DFT (r2SCAN) predicts that N12 Ta4 Ti7 (#12) has a magnetic moment per formula unit of 0.00 μB.
DFT (r2SCAN) gives Re2 Se3 Te1 (#156) (remark: another spin order may be lower) a magnetic moment per formula unit of 0.74 μB.
HSEsol gives GdAgSi (P-62m) (remark: other calculations of this phase find no net moment) a magnetic moment per formula unit of 7.04 μB.
r²SCAN+U gives O32 V25 (#1) a magnetic moment per formula unit of 0.00 μB.
hybrid DFT (HSE06) predicts that Cd8 O16 Si3 Sn1 (#21) has a magnetic moment per formula unit of 0.00 μB.
DFT-PBEsol gives Mn2 Mo1 N1 (#187) a magnetic moment per formula unit of 0.49 μB.
DFT (r2SCAN) predicts that Ag8 Co1 O1 (#129) has a magnetic moment per formula unit of 2.73 μB.
DFT (r2SCAN) gives Co6 Ge1 Mn4 Si1 (#38) (remark: another spin order may be lower) a magnetic moment per formula unit of 18.53 μB.
r²SCAN+U predicts that claudetite II (As2O3) (P21/c) has a magnetic moment per formula unit of 0.00 μB.
r²SCAN-L gives LaCoO3 (Imma) a magnetic moment per formula unit of 0.00 μB.
DFT (r2SCAN) predicts that NiMn2FeO6 (P1) has a magnetic moment per formula unit of 0.00 μB.
DFT (r2SCAN) predicts that Mn5Pt7 (Pmmm) (remark: the magnetic order is undecided) has a magnetic moment per formula unit of 0.00 μB.
DFT-PBE predicts that Cl8 Na2 V3 (#166) (remark: not the ground state) has a magnetic moment per formula unit of 9.00 μB.
DFT (r2SCAN) gives Li2 Mo1 N4 Th1 (#121) a magnetic moment per formula unit of 0.00 μB.
DFT (r2SCAN) predicts that Hg2BeTe3 (Cmc21) has a magnetic moment per formula unit of 0.00 μB.
HSE03 gives Cu1 Eu4 Pd1 Zn2 (#187) (remark: another spin order may be lower) a magnetic moment per formula unit of 29.49 μB.
SCAN gives perovskite YTiO3 (#62) a magnetic moment per formula unit of 1.0 μB.
DFT (r2SCAN) predicts that Cs3 S2 Se1 (#189) has a magnetic moment per formula unit of 0.00 μB.
DFT (r2SCAN) gives magnesium hexafluorosilicate (#163) a magnetic moment per formula unit of 0.00 μB.
DFT-PBE gives C2 Li1 (#191) a magnetic moment per formula unit of 0.00 μB.
r²SCAN+rVV10 predicts that F8 Hf1 Pd1 (#15) has a magnetic moment per formula unit of 0.00 μB.
r²SCAN+U gives Mg2 O3 V1 (#71) a magnetic moment per formula unit of 0.00 μB.
PBEsol+SOC predicts that Fe6 Ga1 Ir1 (#166) has a magnetic moment per formula unit of 15.29 μB.
r²SCAN+rVV10 gives As2 Cr1 K1 O1 Se6 (#5) a magnetic moment per formula unit of 0.00 μB.